orthorhombic YNiIn₂ in Cmcm, #63, (010) surface by learned potential, on a structure that it relaxed and DFT didn't -> adsorption energy of atomic nitrogen with the structure optimized and evaluated by a machine-learning potential -0.74 eV